Calculated properties

| crystal | symmetry | method | unit cell volume (8 atoms) [Å³] | volume per atom [Å³] |
|---|---|---|---|---|
| GaAu3Mg4 | P4/mmm, #123 | DFT-PBEsol | 140.7 | 17.59 |